First-principles data

crystal & symmetry & case & functional & remark & result & expt. \\
\hline
C$_{14}$H$_{26}$Mo$_{2}$N$_{3}$NaO$_{17}$ & P1, no. 1 & - & r²SCAN+U+rVV10 & - & ΔE$_{f}$ -0.77 eV atom⁻¹ & - \\
TlCeHgTe3 & Cmcm & - & r²SCAN+rVV10 & - & principal component of the electric field gradient at the thallium site -4.57 ×10²¹ V/m² & - \\
Hf1 Mo3 Ti4 & R-3m, no. 166 & (01-18) surface & r2SCAN & - & specific surface energy 2.21 J m⁻² & - \\
ZnIr2Se4 & Fd-3m & holes & r²SCAN + SOC & The undoped crystal's own electrons and holes change the coefficient by 10 μV/K or more up to 10¹⁸ per cm³ at 600 K and up to 10¹⁹ at 900 K, and the second set's often at heavier doping and lower temperature too. Those values, of which some even have their sign reversed, hang on the gap, and on giving electrons and holes the same relaxation time. r2SCAN usually makes a gap too narrow. HSE06 gives these bands a gap of 1.59 eV & Seebeck coefficient at 900 K and a carrier concentration of 1e+18 cm⁻³ -244 uV/K; Seebeck coefficient at 900 K and a carrier concentration of 1e+19 cm⁻³ 454 uV/K; Seebeck coefficient at 900 K and a carrier concentration of 1e+20 cm⁻³ 414 uV/K; Seebeck coefficient at 900 K and a carrier concentration of 1e+21 cm⁻³ 216 uV/K & - \\
Cl1 Po1 Sm1 & P4/nmm, no. 129 & - & r²SCAN+rVV10 & 4f levels left out & E_above_hull 0.0 meV/atom; density ρ 7.98 g/cc; formation energy with SOC -1.941 eV atom⁻¹ & - \\
SeO2 & P212121 & - & r²SCAN+rVV10 shifted to the HSE06 gap & - & static index of refraction (electronic only) 2.03; electronic dielectric constant 4.12; n(589 nm) 2.09; birefringence in the long-wavelength limit 0.261; birefringence at 589 nm 0.286; constringence 25 & SeO2 (P42/mbc): refractive index = 1.76 (at 589 nm), size of the birefringence = 0.03 (at 589 nm) \\
Ba2Pd4Ga3Ge & P-4m2 & - & r2SCAN & - & Im ε$_{inter}$ at ħω = 3 eV 5.6; Im ε$_{inter}$ at ħω = 5 eV 6.1 & - \\
Ba1 Ca1 Ge1 S4 & P2$_{1}$/m, no. 11 & -2% uniaxial strain along [100] & PET-OMat-S (machine-learned potential) & - & elastic strain energy 1.574 meV/atom; uniaxial stress σ (positive in tension) -0.951 GPa & - \\
Hf4CoP & P4/mcc & - & r2SCAN & - & rms vibrational amplitude of hafnium along a single axis at T = 298 K 0.073 Å; rms vibrational amplitude of cobalt along a single axis at T = 298 K 0.080 Å; rms vibrational amplitude of phosphorus along a single axis at T = 298 K 0.082 Å & - \\
orthorhombic CoTe2 & Pnnm & - & r²SCAN + SOC & - & orbital magnetic moment of cobalt with spins along the a axis 0.067 μB; Co orbital moment for magnetization along the b axis 0.066 μB & - \\
Al1 Ge1 Li3 O5 & Pna2$_{1}$, no. 33 & - & r2SCAN & - & shear modulus G 51.8 GPa; Young's modulus E 129 GPa; Poisson's ratio (μ) 0.25; density ρ 3.22 g/cc; inverse volume compressibility 85.2 GPa; A^U 0.05 & - \\
Ba1 Hf1 Nb1 O6 Sr1 & F-43m, no. 216 & - & r2SCAN & - & principal component of the electric field gradient at the barium site 0.00 ×10²¹ V/m²; principal component of the electric field gradient at the strontium site 0.00 ×10²¹ V/m²; principal component of the electric field gradient at the hafnium site -0.04 ×10²¹ V/m²; principal component of the electric field gradient at the niobium site 0.00 ×10²¹ V/m²; principal component of the electric field gradient at the oxygen site 0.82 ×10²¹ V/m²; η$_{Q}$(O) 0.24 & - \\